Simulation summary

Stillinger-Weber (force field) run on CdZn4Se5 [I-4m2] finished: unit cell volume (20 atoms) = 474.1 Å³
PET-OMat-S (machine-learned potential) run on Mg2ReB6 [P6/mmm] finished: unit cell volume (Z = 1) = 82.69 Å³
DFT-r2SCAN run on monoclinic Ru8Si [C2/m, no. 12] finished: unit cell volume (18 atoms) = 243.5 Å³
PET-OMAD-S (machine-learned potential) run on zinc-blende titanium carbide [F-43m, no. 216] finished: unit cell volume (8 atoms) = 102.9 Å³, volume per atom = 12.86 Å³
SevenNet-l3i5 (machine-learned potential) run on tetragonal CePt4 [I4/mmm, no. 139] finished: unit cell volume (Z = 2) = 189.6 Å³, volume per atom = 18.96 Å³
DFT-r2SCAN run on hexagonal Ni4GeAs3 [P63/mmc, no. 194] finished: unit cell volume (Z = 2) = 223.4 Å³, volume per atom = 13.96 Å³
DFT-PBEsol run on cubic Ti2CrPt [Fm-3m, no. 225] finished: unit cell volume = 226.5 Å³, number of atoms in the cell = 16
DFT-PBEsol run on orthorhombic Ga3RuC4 [Immm, no. 71] finished: unit cell volume (Z = 2) = 181.3 Å³